Simulation summary

* Si0.90625Sn0.09375/Si0.375Ge0.625 on Si(001): HSE06 with spin–orbit coupling electron barrier from the first layer into the second 0.261 eV, computed first layer's gap 0.693 eV, computed second layer's gap 0.693 eV
* MnSb4O12 (P1, #1): r²SCAN+U electron density of states mass 6.5 m_e, effective density of conduction states at 300 K 4.1e+20 per cm³, distance to the next conduction band of its spin 0.07 eV, hole mass 7.8 m_e, hole density of states mass 9.2 m_e, effective density of valence states at 300 K 7e+20 per cm³